First-principles data

When TaNb$_{2}$WC$_{4}$ [R3m] is calculated with OFR2, the unit cell volume (hexagonal axes) is 262.7 Å³, the number of atoms in the cell is 24 and the volume per atom is 10.95 Å³.

When AgNiNpO$_{6}$ [P$\bar{3}$1c] is calculated with r²SCAN+U, the unit cell volume (Z = 2) is 219.4 Å³ and the volume per atom is 12.19 Å³.

We ran PBE on BaAlGe [P$\bar{6}$m2] and found that its unit cell volume is 86.62 Å³, its number of formula units Z is 1 and its volume per atom is 28.87 Å³.

We ran HSE06 on HgSb$_{2}$O$_{6}$ [P$\bar{3}$1m] and found that its unit cell volume (Z = 1) is 119.5 Å³.

When CaZrO$_{3}$ [Cmcm] is calculated with HSE06, the unit cell volume is 252.3 Å³ and the number of atoms in the cell is 20.

We ran r2SCAN on Ba2Nb2O5 [Cmcm] and found that its unit cell volume (Z = 16) is 2174 Å³.

When LaNi [Cmcm] is calculated with MS2, the unit cell volume (Z = 4) is 176.0 Å³.

When CdPtF$_{6}$ [R$\bar{3}$] is calculated with PBEsol, the unit cell volume (hexagonal axes) is 335.9 Å³ and the number of atoms in the cell is 24.

When Hg$_{2}$STe [P3m1] is calculated with PW91, the unit cell volume is 127.4 Å³, the number of formula units Z is 1 and the volume per atom is 31.84 Å³.

We ran r2SCAN on Mo$_{3}$Se$_{2}$S$_{2}$ [C2/m] and found that its unit cell volume (Z = 2) is 247.4 Å³.

When BaAuGe3 [I4mm] is calculated with PBEsol, the unit cell volume is 220.6 Å³ and the number of atoms in the cell is 10.

We ran r²SCAN+rVV10 on BaGa2SnSe6 [P1] and found that its unit cell volume is 554.0 Å³, its number of formula units Z is 2 and its volume per atom is 27.70 Å³.

We ran HSE06 on Cu$_{3}$Nb$_{2}$O$_{8}$ [P$\bar{1}$] (remark: not the ground state) and found that its unit cell volume is 151.1 Å³, its number of formula units Z is 1 and its volume per atom is 11.62 Å³.

We ran r2SCAN on ScTiFe$_{2}$ [P4/mmm] and found that its unit cell volume is 61.52 Å³ and its number of formula units Z is 1.

When Pd5Si2F2 [P1] is calculated with r2SCAN, the unit cell volume is 1148 Å³ and the number of atoms in the cell is 72.

We ran HSE06 on In6AlAs6P [R3m] and found that its unit cell volume (hexagonal axes, Z = 3) is 1139 Å³.

When Cs$_{4}$Ba$_{3}$Mg$_{10}$P$_{10}$ [I4/mmm] is calculated with r2SCAN, the unit cell volume (Z = 2) is 1426 Å³.

When TiCoAl$_{5}$ [P4/mmm] is calculated with HISS, the unit cell volume is 103.4 Å³ and the number of formula units Z is 1.

When GeTiO$_{4}$ [Cmmm] is calculated with r2SCAN, the unit cell volume is 118.6 Å³ and the number of atoms in the cell is 12.

We ran r²SCAN+D3(BJ)-ATM on PtS$_{2}$ [P$\bar{3}$m1] (remark: doubtful: it relaxed to a cell whose proportions differ from the given one's by over 8%) and found that its unit cell volume (3 atoms) is 56.91 Å³.

We ran PBEsol on CaPbTi$_{2}$O$_{6}$ [P4mm] and found that its unit cell volume (10 atoms) is 120.8 Å³.

When Ba$_{2}$NiZnAs$_{2}$ [P$\bar{6}$m2] is calculated with r2SCAN, the unit cell volume is 152.6 Å³ and the number of atoms in the cell is 6.

When In$_{2}$SeS [R3m] is calculated with PBE+D3(BJ), the unit cell volume (hexagonal axes) is 333.1 Å³, the number of formula units Z is 3 and the volume per atom is 27.76 Å³.

When LuScS$_{2}$ [P$\bar{3}$m1] is calculated with r2SCAN, the unit cell volume is 75.68 Å³, the number of formula units Z is 1 and the volume per atom is 18.92 Å³.